Q: What does PBEsol on HSE06 bands + spin-orbit coupling give for Al3PAs2 [P3m1, trigonal]?
A: The in-plane (ab) hole mobility at 300 K is 317.6 cm²/Vs, the out-of-plane (c-axis) hole mobility at 300 K is 71.36 cm²/Vs, the in-plane averaged hole mobility μh (strained plane, T = 300 K) is 317.6 cm²/Vs and the μh (300 K, perpendicular to the strained plane) is 71.36 cm²/Vs.